Computed values

Q: What does r2SCAN give for tetragonal PdCaF4(112) surface in I4/mcm, no. 140 (F termination above 2 F)?
A: The displacement of surface fluorine atoms away from the middle of the slab is -0.06 angstrom.

Task: estimate the r2SCAN result for tetragonal PtIr2V3(001) surface in P4/mmm, no. 123 (a half layer of Pt termination above V).
Answer: displacement of surface platinum atoms away from the middle of the slab -0.20 angstrom